{"formula": "ZnBeTe2 (zinc beryllium telluride)", "sg": "Pmn2_1", "case": "V_Te defect, 2a (0, 0.1, 0.38)", "xc": "r²SCAN+rVV10 with HSE06 band edges", "remark": "further charges may be stable", "transition level above valence band (+2/0) [eV]": 0.34, "transition level below conduction band (+2/0) [eV]": 2.23, "transition level above valence band (0/-2) [eV]": 1.61, "transition level below conduction band (0/-2) [eV]": 0.97}
{"formula": "ZnRhF5 (zinc rhodium fluoride)", "sg": "C2/c", "case": "In_Zn defect", "xc": "DD-RSH-CAM", "remark": "further charges may be stable", "transition level above valence band (+1/0) [eV]": 4.48, "transition level below conduction band (+1/0) [eV]": 2.16}
{"formula": "PtZnF₆", "sg": "R3̄", "case": "dysprosium substitutional on platinum", "xc": "HSE", "remark": "further charges may be stable; 4f levels left out", "transition level above valence band (0/-1) [eV]": 0.68, "transition level below conduction band (0/-1) [eV]": 3.69}
{"formula": "La2Si2O7", "sg": "C2/m", "case": "Zr_La defect", "xc": "r²SCAN with HSE06 band edges", "remark": "further charges may be stable", "transition level above valence band (+1/0) [eV]": 5.22, "transition level below conduction band (+1/0) [eV]": 1.01}
{"formula": "CdZn3O4 (cadmium zinc oxide)", "sg": "Pmn2_1", "case": "V_O defect, 2a (0, 0.8, 0.13)", "xc": "DD-RSH-CAM", "remark": "further charges may be stable", "transition level above valence band (+2/0) [eV]": 2.35, "transition level below conduction band (+2/0) [eV]": 0.76}
{"formula": "LaAgOTe", "sg": "P4/nmm", "case": "N on O's site", "xc": "DD-RSH-CAM", "transition level above valence band (0/-1) [eV]": 0.03, "transition level below conduction band (0/-1) [eV]": 2.67}
{"formula": "ZnAlPSe", "sg": "R3m", "case": "O_P defect", "xc": "HSE", "transition level above valence band (+1/-1) [eV]": 1.82, "transition level below conduction band (+1/-1) [eV]": 1.09}
{"formula": "CaTiTeO6", "sg": "P312", "case": "Ca vacancy", "xc": "r²SCAN with HSE06 band edges", "remark": "further charges may be stable", "transition level above valence band (+2/-2) [eV]": 1.44, "transition level below conduction band (+2/-2) [eV]": 2.85}
{"formula": "ZnS", "sg": "P3m1", "case": "Cl on S's site, site 1a at 0 0 0.34", "xc": "r²SCAN with HSE06 band edges", "transition level above valence band (+1/0) [eV]": 3.35, "transition level below conduction band (+1/0) [eV]": 0.04, "transition level above valence band (0/-1) [eV]": 3.37, "transition level below conduction band (0/-1) [eV]": 0.02, "experimental value": "ZnS (phase not stated): defect level below the conduction band 0.1 eV (for Cl, donor, Cl on S site)"}
{"formula": "Pb3ZrTi2O9 (lead zirconium titanium oxide)", "sg": "Cm", "case": "V_O defect, 2a (0.12, 0, 0.66)", "xc": "DD-RSH-CAM", "remark": "further charges may be stable", "transition level above valence band (+2/0) [eV]": 3.08, "transition level below conduction band (+2/0) [eV]": 0.92}
{"formula": "KCu2NbSe4 (potassium copper niobium selenide)", "sg": "Ama2", "case": "Mg_Cu defect, 4a (0, 0, 0.26)", "xc": "r²SCAN+rVV10 with HSE06 band edges", "transition level above valence band (+1/0) [eV]": 1.41, "transition level below conduction band (+1/0) [eV]": 0.80}
{"formula": "Li2MgSi (lithium magnesium silicide)", "sg": "P-43m", "case": "Li_Mg defect, on the 3c site with fractional coordinates (0, 0.5, 0.5)", "xc": "DD-RSH-CAM", "transition level above valence band (0/-1) [eV]": 0.00, "transition level below conduction band (0/-1) [eV]": 0.44}
{"formula": "Pt2SnS6 (platinum tin sulfide)", "sg": "C2/m", "case": "Sb_Sn defect", "xc": "DD-RSH-CAM", "transition level above valence band (+1/0) [eV]": 1.51, "transition level below conduction band (+1/0) [eV]": 0.48, "transition level above valence band (0/-1) [eV]": 1.96, "transition level below conduction band (0/-1) [eV]": 0.04}
{"formula": "In2S3", "sg": "R-3c", "case": "interstitial S", "xc": "r²SCAN with HSE06 band edges", "remark": "further charges may be stable", "transition level above valence band (+4/+3) [eV]": 0.57, "transition level below conduction band (+4/+3) [eV]": 0.83, "transition level above valence band (+3/+2) [eV]": 0.61, "transition level below conduction band (+3/+2) [eV]": 0.78, "transition level above valence band (+2/0) [eV]": 1.07, "transition level below conduction band (+2/0) [eV]": 0.32}
{"formula": "Mo2O4(P2O7)", "sg": "Pnma", "case": "Sb_Mo defect, on the 4c site with fractional coordinates (-0.0, 0.25, 0.22)", "xc": "HSE", "transition level above valence band (0/-1) [eV]": 2.89, "transition level below conduction band (0/-1) [eV]": 1.33}
{"formula": "CuGa2AsTe2", "sg": "I-4m2", "case": "N_Te defect", "xc": "DD-RSH-CAM", "transition level above valence band (0/-1) [eV]": 0.03, "transition level below conduction band (0/-1) [eV]": 1.14}